Y2Si2S7 [C2/m, monoclinic]
functional: BEEF-vdW
volume of the unit cell (Z = 2): 546.3 Å³

β-gallium(II) sulfide
functional: DFT-LDA
volume of the unit cell: 165.2 Å³
number of atoms in the cell: 8